{"formula": "Cu2Cl3", "sg": "Imm2", "xc": "r²SCAN", "remark": "metallic, and in good metals electrons carry most of the heat", "Debye velocity v_D [km s⁻¹]": 1.53, "highest acoustic velocity v_max over all propagation directions [km s⁻¹]": 3.37, "speed of the slowest acoustic mode in its slowest direction [km s⁻¹]": 0.89, "polycrystalline acoustic impedance [MRayl]": 9.3, "κ_min (Cahill, 300 K) [W/(m K)]": 0.38}
{"formula": "RbSn", "sg": "C2/c", "xc": "r²SCAN", "Debye velocity v_D [km s⁻¹]": 1.38, "highest acoustic velocity v_max over all propagation directions [km s⁻¹]": 2.64, "speed of the slowest acoustic mode in its slowest direction [km s⁻¹]": 1.00, "polycrystalline acoustic impedance [MRayl]": 8.8, "κ_min (Cahill, 300 K) [W/(m K)]": 0.21}
{"formula": "Tm3ScNi8Sn4", "sg": "Pm-3m", "xc": "r²SCAN", "remark": "metallic, and in good metals electrons carry most of the heat", "Debye velocity v_D [km s⁻¹]": 2.51, "highest acoustic velocity v_max over all propagation directions [km s⁻¹]": 4.57, "speed of the slowest acoustic mode in its slowest direction [km s⁻¹]": 2.07, "polycrystalline acoustic impedance [MRayl]": 44.0, "κ_min (Cahill, 300 K) [W/(m K)]": 0.73}